Calculated properties

Formula	Symmetry	System	Functional	Remark	Result
Th3As4	I-43d	-	r²SCAN+rVV10	-	bulk over shear modulus 1.82; longitudinal sound speed 4.38 km/s; transverse sound speed 2.46 km/s; mean sound speed 2.74 km/s; Debye temperature 279 K; minimum lattice thermal conductivity 0.61 W/(m K)
C₈H₂₄Br₂N₄	P2₁/c	-	r²SCAN+rVV10	-	energy above hull 84 meV/atom; cohesive energy 3.95 eV/atom; density 1.69 g/cm³
La3Cu3Sb4	I-43d	-	r²SCAN	-	electron Frohlich coupling 0.138; electron polaron binding 2.3 meV; electron polaron mass 0.26 m_e; hole Frohlich coupling 0.263; hole polaron binding 4.5 meV; hole polaron mass 0.92 m_e
Ba3YSe4	Cmmm	-	r²SCAN+rVV10	-	electrons per atom (filled shells, Ba 5p) 6.0; band centre from the Fermi level (filled shells, Ba 5p) -14.39 eV; electrons per atom (filled shells, Y 4d) 1.9; electrons per atom (filled shells, Se 4p) 5.2; band centre from the Fermi level (filled shells, Se 4p) -3.88 eV
magnesium cobalt manganese oxide Mg₁₄CoMnO₁₆	Pmmm	-	r²SCAN	-	Neel temperature 138 K; mean field temperature 324 K; Curie Weiss temperature -288 K; magnon bandwidth 62 meV; fastest magnon speed 19 km/s
half-Heusler ZrRhSb	-	substitutional O impurity at the Sb site (O_Sb)	r²SCAN with HSE06 band edges	further charges may be stable	zero phonon line (electron capture at charge 0) 0.82 eV; relaxation energy (electron capture at charge 0) 0.06 eV; emission peak if radiative (electron capture at charge 0) 0.76 eV; emission width at 300 K (electron capture at charge 0) 0.13 eV
Cu2Al4AsPSe4	C222	-	HSE12s	-	calculated band gap 2.06 eV
ScMgInSn intermetallic	Pmmm	-	r²SCAN	-	permittivity at 633 nm (ε1) -11; permittivity at 633 nm (ε2) 25